Q: What does r2SCAN+rVV10 shifted to the HSE06 gap give for RbIrHCl6 (Pm)?
A: The static refractive index n(0) is 2.04, the electronic dielectric constant is 4.15, the refractive index at 589 nm is 1.90, the birefringence in the long-wavelength limit is 0.335, the double refraction for 589 nm light is 0.413 and the E_onset (direct absorption, α = 1/μm) is 1.79 eV.

Q: What does r2SCAN shifted to the HSE06 gap give for orthorhombic magnesium selenite (MgSeO3) (Pnma, orthorhombic)?
A: The static refractive index n(0) is 1.75, the electronic dielectric constant is 3.05, the refractive index at 589 nm is 1.77, the birefringence in the long-wavelength limit is 0.185, the double refraction for 589 nm light is 0.198 and the Abbe number is 43.

Task: estimate the r2SCAN shifted to the HSE06 gap result for tetragonal K3AuO2 (P42/mnm, tetragonal).
Answer: static refractive index n(0) 1.81, electronic dielectric constant 3.29, refractive index at 589 nm 1.87, birefringence in the long-wavelength limit 0.072, double refraction for 589 nm light 0.082 and Abbe number 18

Task: estimate the r2SCAN+rVV10 shifted to the HSE06 gap result for triclinic C12H30Cl2N2NiO6 (P-1, triclinic).
Answer: static refractive index n(0) 1.59, electronic dielectric constant 2.51, refractive index at 589 nm 1.60, birefringence in the long-wavelength limit 0.032, double refraction for 589 nm light 0.034 and Abbe number 78

Q: What does r2SCAN shifted to the HSE06 gap give for orthorhombic GeRuS (Pmn21, orthorhombic)?
A: The static refractive index n(0) is 3.88, the electronic dielectric constant is 15.1, the refractive index at 589 nm is 5.09, the birefringence in the long-wavelength limit is 0.227, the double refraction for 589 nm light is 0.548 and the E_onset (direct absorption, α = 1/μm) is 1.75 eV.

Task: estimate the r2SCAN shifted to the HSE06 gap result for tetragonal La4Cu4O4Se3S (P4mm, tetragonal).
Answer: static refractive index n(0) 2.53, electronic dielectric constant 6.42, refractive index at 589 nm 2.69, birefringence in the long-wavelength limit 0.104, double refraction for 589 nm light 0.146 and Abbe number 11

Q: What does r2SCAN shifted to the HSE06 gap give for tetragonal CsTaN2 (I-42d, tetragonal)?
A: The static refractive index n(0) is 2.31, the electronic dielectric constant is 5.36, the refractive index at 589 nm is 2.47, the birefringence in the long-wavelength limit is 0.004, the double refraction for 589 nm light is 0.005 and the Abbe number is 10.

Task: estimate the r2SCAN shifted to the HSE06 gap result for K2Ag2TeO6 (C2/m).
Answer: static refractive index n(0) 2.35, electronic dielectric constant 5.51, birefringence in the long-wavelength limit 1.143, double refraction for 589 nm light 6.531 and E_onset (direct absorption, α = 1/μm) 2.06 eV